Sn3Te2Se in R32; PET-OMat-S (machine-learned potential); unit cell volume (hexagonal axes, 18 atoms) 566.6 Å³
NaMgPO<sub>4</sub> in Pnma; DFT-r2SCAN; unit cell volume (Z = 4) 310.0 Å³
scandium niobium carbide (Sc<sub>2</sub>Nb<sub>2</sub>C<sub>3</sub>) in C2/m; DFT-r2SCAN; conventional cell volume 191.5 Å³; number of atoms in the cell 14
ordered Ga<sub>0.5</sub>Al<sub>0.5</sub>Sb in P-4m2; DFT-PBE; cell volume V 239.9 Å³; number of atoms in the cell 8; volume per atom 29.98 Å³
cadmium zinc telluride (Cd<sub>3</sub>ZnTe<sub>4</sub>) in Amm2; bond-order (force field); volume of the conventional unit cell 516.4 Å³; number of formula units Z 2
WOCl<sub>4</sub> in I4; rVV10; unit cell volume 277.7 Å³; number of formula units Z 2; volume per atom 23.14 Å³
wulfenite (PbMoO<sub>4</sub>) in I4<sub>1</sub>/a; DFT-HSE06; conventional cell volume (24 atoms) 363.1 Å³
CrFe<sub>8</sub> intermetallic in I4/mmm; DFT-r2SCAN; unit cell volume (18 atoms) 211.5 Å³
tin lead telluride (Sn<sub>3</sub>PbTe<sub>4</sub>) in Pm-3m; r2SCAN+rVV10; cell volume V (Z = 1) 258.8 Å³
AlIn intermetallic in Fdd2; PET-OMAD-S (machine-learned potential); volume of the unit cell 682.6 Å³; number of formula units Z 16
Li2TiO3 in Immm; DFT-PBE; unit cell volume (12 atoms) 105.9 Å³
mercury sulfide (HgS) in P4<sub>2</sub>/mnm; PET-OMAD-S (machine-learned potential); cell volume 212.8 Å³; number of formula units Z 4; volume per atom 26.60 Å³
altaite (PbTe); PET-OMAD-S (machine-learned potential); unit cell volume 267.1 Å³; number of formula units Z 4; volume per atom 33.39 Å³
Ga<sub>2</sub>Al<sub>3</sub>P<sub>3</sub>Sb<sub>2</sub> in Imm2; DFT-r2SCAN; unit cell volume (20 atoms) 472.4 Å³
SrPdAl<sub>2</sub> intermetallic in Cmcm; DFT-r2SCAN; cell volume V 360.5 Å³; number of formula units Z 4
FeCoIn in I4mm; MACE-MPA-0 (machine-learned potential); unit cell volume 87.38 Å³; number of atoms in the cell 6